DFT results

- monoclinic La3RuAg2 [P2/m]: r²SCAN atomic volume 25.8 Å³/atom